DFT results

compound  symmetry  case  functional  remark  result  measured
chalcopyrite CuAlS2  -  N dopant on a S site, in the growth that favours it most  r²SCAN with HSE06 band edges  -  defect formation energy at mid-gap 1.24 eV  -
Ag (111) on top of MgTiO3 (0001)  -  -  r²SCAN+rVV10 with HSE06 band edges  -  n-type barrier height 2.48 eV  -
CdPt2Si2  C2/m  on the lattice of MgPt2Si2  r2SCAN  -  minimum optical phonon frequency ω_min at the Γ point (imaginary modes negative) 67.92 cm-1  -
melt-quenched amorphous 25.8B2O3–50.3SiO2–23.9TiO2 (mol%)  -  -  r²SCAN+rVV10  a learned potential made the glass  mass density (ρ) 2.35 g/cc  -
CsNa5Sb2  Immm  -  r²SCAN+rVV10  -  number of electrons in occupied 5p states per Cs atom 6.0; occupied Cs 5p band centre relative to the VBM -9.56 eV; number of electrons in occupied 5s states per Sb atom 1.8; occupied Sb 5s band centre relative to the VBM -7.75 eV; number of electrons in occupied 5p states per Sb atom 4.7; occupied Sb 5p band centre relative to the VBM -0.81 eV  -
VSb2Se4  C2/m  at 300 K  r²SCAN+rVV10  -  frequency at which the normalised accumulated lattice thermal conductivity reaches 50% 34 cm-1; frequency at which the normalised accumulated lattice thermal conductivity reaches 90% 93 cm-1  -
thorianite (ThO2)  -  (111) surface plane, outermost layer O, subsurface Th  r2SCAN  -  surface energy σ 0.97 J/m2  -
Na3BS3  C2/c  electron carriers  HSE06 with spin–orbit coupling  -  max. power factor/τ (T = 300 K) 13 ×10¹⁰ W/(m K² s); max. power factor/τ (T = 600 K) 29 ×10¹⁰ W/(m K² s); max. power factor/τ (T = 900 K) 37 ×10¹⁰ W/(m K² s)  -
SrCaN2  C2/m  -  r2SCAN  -  energy separation to the next valence band of the same spin 0.10 eV  -
Sr5Mg  R32  -  MS-B86bl  doubtful: the average over energy may be far from the value at the Fermi level itself, and can even change the other way  average DOS within approximately ±0.2 eV of the Fermi level 1.181 states/eV per atom  -
FrSnBr3  Pm-3m  -  r²SCAN+rVV10  -  theoretical energy gap 0.48 eV  -
LaMgPtZn2  Imm2  -  r2SCAN  -  partial DOS of La 5d states at EF per eV and La atom 0.99; partial DOS of La 4f states at EF per eV and La atom 0.12; partial DOS of Pt 5d states at EF per eV and Pt atom 0.19; partial DOS of Zn 3d states at EF per eV and Zn atom 0.008  -
Bi2O3  Pbcn  -  r2SCAN  -  low-frequency dielectric constant 37.8  Bi2O3 (P21/c): static permittivity = 18.2 (298 K, at 2 MHz)
Hf3Ga  Cmcm  -  r2SCAN  -  unscreened Drude ħω_p 3.92 eV; minimum unscreened plasma energy over polarizations 2.39 eV; position of the lowest plasmon resonance 17.10 eV; solar absorptance of an opaque sample 44 %; fraction of daylight transmitted by a 10-nm-thick film 22 %; width of the hyperbolic frequency range 0.00 eV  -
Y4InTe2  Cmcm  -  r²SCAN+rVV10  -  average Bader charge of Y 1.40 e; average Bader charge of In -2.21 e; average Bader charge of Te -1.70 e  -
NbMnCo2Sb2  I-42d  -  r2SCAN  -  average volume per atom 17.1 Å³/atom  -
Ta2TiAl9  Fmmm  -  MACE-MPA-0 (machine-learned potential)  -  minimum optical phonon frequency ω_min at the Γ point (imaginary modes negative) 88.12 cm-1  -
ScHfFeCo  P4mm  -  r²SCAN with spin–orbit coupling  -  orbital moment of Co for a-axis magnetisation 0.041 μ_B  -
NiSi(100)/Si(111) interface with Sc substituted for Ni  -  1.3×10¹⁴ per cm²  r2SCAN  another sort of site lies lower; the contact is strongly strained; an idealized interface; this method failed its lab check  E_seg (relative to bulk NiSi) -1.26 eV  -
CaZn3O4  Cm  at 300 K  r2SCAN  -  upper cut-off frequency enclosing 50% of the integrated spectral thermal conductivity κ(ω) for 100 nm grains 90 cm-1; upper cut-off frequency enclosing 90% of the integrated spectral thermal conductivity κ(ω) for 100 nm grains 172 cm-1  -
NaNi2IO6  R3  -  r²SCAN+U shifted to the HSE06 gap  -  static refractive index n(0) 1.94; electronic dielectric constant 3.77; refractive index at 589 nm 1.99; birefringence in the long-wavelength limit 0.011; Δn at 589 nm 0.011; Abbe number Vd 28  -
Th2OsBr2  R-3m  -  HSE06  -  theoretical SOC-corrected band gap 0.00 eV  -
Sn3SeS5  R3  -2.25% uniaxial strain along [11-20]  r²SCAN+D3(BJ)  without LO-TO splitting  ω_max(Γ) 343 cm-1  -
Na2PdF3Cl  Amm2  -  PBEsol  doubtful  directionally averaged hole effective mass (harmonic mean) 1.127 m₀  -
sinoite (Si2N2O)  -  complex formed by a Si vacancy defect and a H interstitial  PBE0  the host may rearrange around v_Si–H_i(+1); the host may rearrange around v_Si–H_i(0); v_Si–H_i(0) may not be converged  metastable (0/+) defect level above the top of the valence band 2.36 eV  -
Cr3Nb(PO4)6  R3  -  r²SCAN+U  -  magnetic ordering (Curie) temperature 157 K; mean-field ordering temperature 249 K; paramagnetic Curie temperature θp 218 K; magnon bandwidth 180 meV; spin-wave exchange stiffness D 271 meV Å²; exchange stiffness 1.3 pJ/m  -
C9H10BrNO4S  P-1  -  r²SCAN+rVV10  -  elastic stiffness C44 6.5 GPa; elastic stiffness C55 8.5 GPa; elastic stiffness C66 7.7 GPa; elastic stiffness C14 -1.2 GPa; elastic stiffness C15 1.4 GPa; elastic stiffness C16 2.2 GPa  -
Sc4CNS2  P2/m  -  r2SCAN  -  volume-normalized absorption cross section of a small nanosphere in water (400–700 nm) 9.1 μm²/μm³; volume-normalized absorption cross section of a small nanosphere in water (700–1350 nm) 15 μm²/μm³  -
CaLa2Te3  P-3m1  -  PBEsol  -  ΔEf -1.61 eV per atom  -
C18H11BF2N2O2  P21  -  r²SCAN+rVV10  -  electron effective mass m* 11.00 m₀  -
Y8Si3Te4Se  R-3m  -  r²SCAN+rVV10  -  DOS at the Fermi level (SOC included) 0.27 per eV per atom  -
MgAl2O4 spinel  Fd-3m  +1.2% uniaxial strain along [111]  HSE06+BSE  -  index of refraction at 589 nm (excitons included) 1.779  unstrained MgAl2O4 (spinel, Fd-3m): refractive index = 1.719 (ceramic, at 546 nm)